Compound; Symmetry; Case; Theory; Remark; Surface energy [J/m2]
Nb2VSe4; C2/m; (100) surface, ending in half a plane of V over Se; r²SCAN; -; 0.87
TiP2; I4/mcm; (100) surface; r²SCAN; -; 1.24
WRb2Br6; Fm-3m; (111) slab, 17.9 Å thick; PET-MAD-S 1.6 (machine-learned potential); -; 0.09
ordered In0.6Ga0.4As0.2Sb0.8; Imm2; (100) slab, 4.4 Å thick; AM05; doubtful: it includes the strain energy of another functional's geometry; 0.38
Y4BiS2; Cmcm; (001) surface; r²SCAN; -; 1.00
Nb5CrMn4; P4/mmm; (110) surface, 8.6 Å film; AM05; doubtful: it includes the strain energy of another functional's geometry; 3.08
Cd2In6Sn2AsP9; P2; (025) surface; r²SCAN+rVV10; may be polar; 0.86
MnSi15N32; R-3; (02-21) slab; r²SCAN; -; 2.43